Cs2RbKF4 (P2/m) was studied in PET-MAD-S 1.6+D3(BJ) (machine-learned potential), where its volume of the conventional unit cell equals 186.2 Å³ and its number of atoms in the cell equals 8. Within Stillinger-Weber (force field), Cd$_3$HgTe$_4$ (cadmium mercury telluride) (Cm) is found to have a volume of the conventional unit cell of 542.6 Å³, a number of formula units Z of 2 and a volume per atom of 33.91 Å³.